Computed values

C₂₀H₂₈Br₂N₈ (P-1) by r2SCAN+SOC -> valence spin splitting 0.00 meV, valence spin splitting coefficient α 0.00 eV Å, conduction spin splitting 0.00 meV, conduction spin splitting coefficient α 0.00 eV Å